{"formula": "ordered Sn0.5Ge0.5S0.5Te0.5", "sg": "R3m, #160", "xc": "GW (G0W0@HSE06)", "remark": "doubtful: the gap is so narrow that the bands may be crossed or inverted", "theoretical smallest direct gap [eV]": 0.153}
{"formula": "Na2Ca3B5O8(SO4)2(OH)2Cl", "sg": "C2/c", "case": "Be on B's site, site 4e at 0 0.81 0.25", "xc": "r2SCAN with HSE06 band edges", "remark": "further charges may be stable", "0–0 transition energy for electron capture starting from charge state 0 [eV]": 4.94, "relaxation energy for electron capture in charge state 0 [eV]": 1.52, "mean phonon energy ħω for electron capture at q = 0 [meV]": 101, "S (Huang–Rhys, lower bound) for e⁻ capture at q = 0": 15.0, "classical electron capture barrier for charge state 0 [eV]": 1.92, "E_em (radiative e⁻ capture, initial charge 0) [eV]": 3.42}
{"formula": "Li2O", "sg": "Fm-3m", "case": "interstitial H", "xc": "r2SCAN with HSE06 band edges", "photoluminescence linewidth at 300 K for recombination of a conduction-band electron with the defect in charge state 0 [eV]": 0.83}
{"formula": "Al2PtNb", "sg": "P4/mmm, #123", "xc": "PBEsol+DMFT", "largest persistent d-electron local moment in the paramagnet [Bohr magnetons]": 0.110, "largest instantaneous d-shell magnetic moment [Bohr magnetons]": 1.712, "quasiparticle mass enhancement factor m*/m_b": 1.082}
{"formula": "In2NiAg", "sg": "P-6m2, #187", "xc": "hybrid DFT (HSE06)", "theoretical bandgap energy [eV]": 0.00}
{"formula": "MgCu2-type Rh2Ba", "xc": "DFT (r2SCAN)", "formation energy from the elements [eV/atom]": -0.15}
{"formula": "Ir2NiYSi2", "sg": "Imma, #74", "xc": "DFT (r2SCAN)", "elastic modulus c11 [GPa]": 405, "elastic modulus c12 [GPa]": 129, "elastic modulus c13 [GPa]": 145, "elastic modulus c22 [GPa]": 313, "elastic modulus c23 [GPa]": 90.4, "elastic modulus c33 [GPa]": 375}
{"formula": "Al4Cu2NiRu", "sg": "Pmmm, #47", "xc": "SevenNet-l3i5 (machine-learned potential)", "formation energy from the elements [eV/atom]": -0.49}
{"formula": "In7MgSr2", "sg": "P-4m2, #115", "case": "Sr_i×, 40 atoms per supercell, pure elements as reference", "xc": "DFT (r2SCAN)", "formation energy E_f [eV]": 1.97}
{"formula": "UCs2TeI5", "sg": "I4mm, #107", "xc": "r2SCAN+U", "net magnetization [μB/atom]": 0.00}
{"formula": "ordered CdTe0.75Se0.25", "sg": "R3m, #160", "case": "Te_i, growth conditions most conducive to defect formation", "xc": "r2SCAN+rVV10 with HSE06 band edges", "defect formation energy at mid-gap [eV]": 1.45}
{"formula": "ZnBi2O6", "sg": "P-31m, #162", "xc": "DFT (r2SCAN)", "mean atoms-in-molecules (AIM) charge on Bi [e]": 2.57, "mean atoms-in-molecules (AIM) charge on Zn [e]": 1.45, "mean atoms-in-molecules (AIM) charge on O [e]": -1.10}
{"formula": "Na2Zr4As3O24P3", "sg": "R32, #155", "xc": "DFT (r2SCAN)", "Zr 4d orbital occupancy per atom": 1.7, "occupied Zr 4d band center relative to the valence band maximum [eV]": -3.67, "As 4s orbital occupancy per atom": 0.5, "occupied As 4s band center relative to the valence band maximum [eV]": -8.46, "As 4p orbital occupancy per atom": 1.1, "occupied As 4p band center relative to the valence band maximum [eV]": -4.74}
{"formula": "RbSmSe2 (10-11) on Sb2Se3 (101)", "xc": "r2SCAN+rVV10", "ideal work of separation [J/m²]": 0.430, "minimum atom–atom distance between film and substrate [Å]": 2.58, "interface dipole [eV]": -1.52}
{"formula": "Ti2Zn2SrO7", "sg": "Imm2, #44", "xc": "DFT (r2SCAN)", "electron effective mass m_e* along the a direction [m_e]": 1.4, "electron m* (∥ b) [m_e]": 12, "electron mass parallel to the c-axis [m_e]": 35}
{"formula": "TaNi3", "sg": "P21/m", "xc": "BLYP", "net magnetization [μB/atom]": 0.00}